Calculated properties

BaAu$_4$Al$_8$Si in P4mm, no. 99 | DFT (r2SCAN) | reflectance (450 nm): 49 % | reflectance (550 nm): 36 % | reflectance (633 nm): 41 % | reflectance (650 nm): 42 %
C14 Laves phase SmRe$_2$ | DFT (r2SCAN) | reflectance (450 nm): 56 % | reflectance (550 nm): 62 % | reflectance (633 nm): 63 % | reflectance (650 nm): 63 %